DFT results

r2SCAN gives hexagonal cesium europium oxide CsEuO₂ in P6₃/mmc, No. 194 a site moments (Eu) of 6.02 μB and a site moments (O) of -0.11 μB.

r2SCAN+U predicts that monoclinic cobalt manganese chromium oxide Co₃Mn₂Cr₃O₁₆ in Cm, No. 8 has an electron density of states mass of 1.8 m_e, an effective density of conduction states at 300 K of 5.8e+19 per cm³, a distance to the next conduction band of its spin of 0.07 eV, a distance to the conduction bottom of the other spin of 0.45 eV, a hole mass of 2.9 m_e and a hole density of states mass of 2.3 m_e.

HSE06 gives a substitutional chlorine impurity at the oxygen site (Cl_O) in amorphous Al₂SiO₅ (remark: this method failed its lab check; a learned potential made the glass; HSE06 spreads holes too much in silica; the carrier often lies away from the defect) a standard deviation over sites of the transition level above valence band (+1/0) of 0.50 eV, a standard deviation over sites of the transition level above valence band (0/-1) of 1.16 eV and a standard deviation over sites of the transition level above valence band (+1/-1) of 0.66 eV.

r2SCAN gives monoclinic calcium gallium tantalum oxide Ca₂GaTaO₆ in C2/m, No. 12 an electron density of states mass of 0.85 m_e, an effective density of conduction states at 300 K of 2e+19 per cm³, a distance to the next conduction band of 0.28 eV, a hole mass of 1.9 m_e, a hole density of states mass of 3.2 m_e and an effective density of valence states at 300 K of 1.5e+20 per cm³.

DD-RSH-CAM gives a selenium-site vacancy (V_Se) in monoclinic CdCu₂SiSe₂S₂ in C2, No. 5 a transition level above valence band (+2/0) of 0.69 eV, a transition level below conduction band (+2/0) of 1.72 eV, a transition level above valence band (0/-1) of 2.32 eV and a transition level below conduction band (0/-1) of 0.08 eV.

r2SCAN predicts that Zn2ZrF8 in C2/m has a quadrupole coupling size (Zr) of 37.6 MHz and a highest NQR line (Zr) of 11.3 MHz.

HSE06+SOC predicts that electrons in the conduction band of monoclinic diindium pentatelluride in C2/m, No. 12 has a highest power factor over relaxation time (300 K) of 6.1 ×10¹⁰ W/(m K² s), a highest power factor over relaxation time (600 K) of 18 ×10¹⁰ W/(m K² s) and a highest power factor over relaxation time (900 K) of 33 ×10¹⁰ W/(m K² s).

EAM (force field) gives trigonal Pt-Au-Cu compound Pt₃Au₂Cu in P-3m1, No. 164 (uniaxially strained by -0.5% along [1-100]) (remark: without LO-TO splitting) a highest zone-center phonon of 229 cm⁻¹.

HSE06 gives monoclinic ZnSbF₅ in P2₁/c, No. 14 a calculated least direct gap of 5.23 eV, a calculated band gap with spin-orbit coupling of 5.20 eV and a calculated least direct gap with spin-orbit coupling of 5.20 eV.

r2SCAN+rVV10 with HSE06 band edges predicts that VB(001) (Cmcm) on top of GeS(100) (Pnma) (remark: this method failed a lab check: a barrier's change between two metals on one substrate) has an electron barrier of 0.34 eV and a hole barrier of 1.35 eV.

r2SCAN+rVV10 gives rhombohedral AlSiS in R-3m, No. 166 (T = 300 K) a median speed (heat carriers along the worst direction) of 1.9 km/s and a median lifetime (heat carriers along the worst direction) of 75 ps.

r2SCAN+rVV10 predicts that RbCeTeSe in R3m has an energy above hull of 11 meV/atom, a cohesive energy of 4.43 eV/atom, a density of 4.96 g/cm³ and a formation energy with spin-orbit coupling of -1.825 eV/atom.

r2SCAN-L gives tetragonal barium palladium phosphide BaPd₂P₄ in I4/mmm, No. 139 a volume of 20.2 Å³ per atom.

r2SCAN gives C14 Zn₂Ti a resistivity times mean free path along worst axis of 20.1 ×10⁻¹⁶ Ω m² and a spin polarisation of current of -5 %.

r2SCAN gives phosgenite (lead chlorocarbonate) a mean Bader basin volume (Pb) of 21.9 Å³, a mean Bader basin volume (C) of 3.3 Å³, a mean Bader basin volume (O) of 13.6 Å³ and a mean Bader basin volume (Cl) of 30.4 Å³.

r2SCAN+rVV10 predicts that trigonal rubidium sodium zirconium bromide RbNaZrBr₆ in P-31c, No. 163 has a mean Bader basin volume (Rb) of 29.5 Å³, a mean Bader basin volume (Na) of 9.5 Å³, a mean Bader basin volume (Zr) of 12.7 Å³ and a mean Bader basin volume (Br) of 43.0 Å³.

r2SCAN gives AgBF4 in Pnma a field gradient Vzz (Ag) of -2.05 ×10²¹ V/m², a field gradient's asymmetry (Ag) of 0.63, a field gradient Vzz (B) of -0.15 ×10²¹ V/m², a field gradient's asymmetry (B) of 0.86, a quadrupole coupling size (B) of 0.148 MHz and a highest NQR line (B) of 0.082 MHz.

r2SCAN+rVV10 predicts that orthorhombic SnCd₃P₂S₂ in Pmc2₁, No. 26 has a formation energy of -0.47 eV per atom.

r2SCAN predicts that Hf3SnO8 in P-1 has a bulk modulus of 202 GPa.

rVV10 predicts that rhombohedral Ge₂Bi₂S₂Te₃ in R3m, No. 160 (remark: without LO-TO splitting) has a highest zone-center phonon of 221 cm⁻¹.

r2SCAN+rVV10 predicts that amorphous S-Ge-Se (31 at.% Ge and 19 at.% Se, balance S) (remark: a learned potential made the glass) has a harmonic heat capacity (100 K) of 0.251 J/(g K), a harmonic heat capacity (150 K) of 0.325 J/(g K), a harmonic heat capacity (200 K) of 0.371 J/(g K), a harmonic heat capacity (250 K) of 0.399 J/(g K), a harmonic heat capacity (300 K) of 0.417 J/(g K) and a harmonic heat capacity (400 K) of 0.437 J/(g K).

r2SCAN+U predicts that monoclinic CoCuTeO₆ in Pc, No. 7 has an electrons per atom (filled shells, Te 5p) of 1.2, a band centre from the valence band top (filled shells, Te 5p) of -5.93 eV, an electrons per atom (filled shells, O 2p) of 5.0 and a band centre from the valence band top (filled shells, O 2p) of -3.14 eV.

LDA gives monoclinic Sr₂H₄SeS₃ in Cm, No. 8 (uniaxially strained by -1% along [001]) an energy relative to the unstrained cell of 0.100 meV/atom and a uniaxial stress, positive in tension of -0.156 GPa.

r2SCAN gives AgIn(SO4)2 in R-3 an electron density of states mass of 0.49 m_e, an effective density of conduction states at 300 K of 8.6e+18 per cm³, a distance to the next conduction band of 2.30 eV, a hole mass of 8.3 m_e, a hole density of states mass of 23 m_e and an effective density of valence states at 300 K of 2.8e+21 per cm³.